{"compound": "BaTl2Te2", "space_group": "R-3m, #166", "method": "optB86b-vdW", "unit-cell volume (hexagonal axes, 15 atoms) [Å³]": 576.5}
{"compound": "orthorhombic RuB2", "method": "MACE-MPA-0 (machine-learned potential)", "volume of the conventional unit cell [Å³]": 53.33, "number of atoms in the cell": 6}
{"compound": "FeAs2O", "space_group": "Pmc21, #26", "method": "rVV10", "unit cell volume (Z = 2) [Å³]": 155.5}
{"compound": "In3AlP2N2", "space_group": "Ima2", "method": "DFT (r2SCAN)", "unit cell volume [Å³]": 605.8, "number of atoms in the cell": 32, "volume per atom [Å³]": 18.93}
{"compound": "Re5PtB", "space_group": "Cmcm", "method": "DFT (r2SCAN)", "unit-cell volume [Å³]": 376.0, "number of atoms in the cell": 28}
{"compound": "PtSr2SeO6", "space_group": "C2/m, #12", "method": "DFT (PBEsol)", "unit-cell volume [Å³]": 296.7, "number of atoms in the cell": 20}
{"compound": "NiCuHf", "space_group": "I4mm, #107", "method": "optPBE-vdW", "conventional cell volume (Z = 2) [Å³]": 89.16}
{"compound": "CaY8", "space_group": "I4/mmm", "method": "DFT (r2SCAN)", "volume of the conventional unit cell (18 atoms) [Å³]": 612.2}
{"compound": "Au5Ta", "space_group": "C2/m, #12", "method": "MACE-MPA-0 (machine-learned potential)", "remark": "doubtful: it relaxed to a cell whose proportions differ from the given one's by over 8%", "unit cell volume [Å³]": 214.3, "number of atoms in the cell": 12}
{"compound": "AuSF", "space_group": "C2/m, #12", "method": "rVV10", "cell volume V [Å³]": 229.0, "number of atoms in the cell": 12, "volume per atom [Å³]": 19.08}
{"compound": "CuKSe", "space_group": "P63/mmc, #194", "method": "PET-MAD-S 1.6 (machine-learned potential)", "unit cell volume (6 atoms) [Å³]": 145.6}
{"compound": "KCuO", "space_group": "I4/mmm", "method": "DFT (r2SCAN)", "unit cell volume [Å³]": 467.8, "number of atoms in the cell": 24}